Simulation summary

Within MACE-MPA-0 (machine-learned potential), anatase (O₂Ti) is found to have a unit cell volume of 141.7 Å³, a number of formula units Z of 4 and a volume per atom of 11.81 Å³. NaSc2BF2 (P-3m1) was studied in r2SCAN, where its unit cell volume equals 83.52 Å³, its number of formula units Z equals 1 and its volume per atom equals 13.92 Å³. Within LDA, CoCuO₄ (#38) is found to have a unit cell volume (12 atoms) of 102.6 Å³. Cl₄NaSc (#60) was studied in r2SCAN, where its unit cell volume (24 atoms) equals 610.3 Å³. Within PET-OMat-S+D3(BJ) (machine-learned potential), chalcopyrite MgSnAs2 (I-42d) is found to have a unit cell volume (Z = 4) of 439.5 Å³. CuGaSe₄Sn (#82) was studied in r2SCAN, where its unit cell volume equals 352.1 Å³, its number of atoms in the cell equals 14 and its volume per atom equals 25.15 Å³. Au₂CNNb₄Tl (#160) was studied in r2SCAN, where its unit cell volume (hexagonal axes) equals 427.1 Å³, its number of atoms in the cell equals 27 and its volume per atom equals 15.82 Å³. Within r2SCAN, alpha-SnS (Pnma) is found to have a unit cell volume (Z = 4) of 204.7 Å³. HfNbNi₂ (#129) was studied in r2SCAN, where its unit cell volume equals 1194 Å³ and its number of atoms in the cell equals 80. Within HSE06+D3, CdS₄Tm₂ thiospinel is found to have a unit cell volume of 1325 Å³ and a number of formula units Z of 8. Hf₂N₂Se (#164) was studied in PBEsol, where its unit cell volume equals 73.27 Å³ and its number of formula units Z equals 1. Within AM05, hexagonal TeZn (#186) is found to have a unit cell volume (Z = 2) of 116.4 Å³. Within r2SCAN, InMg₃N₃ (#160) is found to have a unit cell volume (hexagonal axes, 21 atoms) of 282.4 Å³. Within r2SCAN+U, SrBiFeTiO6 (R3) is found to have a unit cell volume (hexagonal axes, Z = 3) of 372.0 Å³ and a volume per atom of 12.40 Å³. Within PBEsol, GaIn₂P₃ (#119) is found to have a unit cell volume of 282.5 Å³ and a number of formula units Z of 2. Within r2SCAN, Au₇GaSr₂ (#115) is found to have a unit cell volume (10 atoms) of 224.2 Å³.